Computed values

LaTa2NbN6 (P2_1/c, #14) | r2SCAN meta-GGA | total magnetic moment per formula unit: 0.00 μB
Ta2O5 (C2) | r2SCAN meta-GGA | total magnetic moment per formula unit: 0.00 μB
RaBeBr4 (I41/a) | r2SCAN+rVV10 | total magnetic moment per formula unit: 0.00 μB
RbNaTl6Sr12O16 (P3m1, #156) | r2SCAN+rVV10 | total magnetic moment per formula unit: 0.00 μB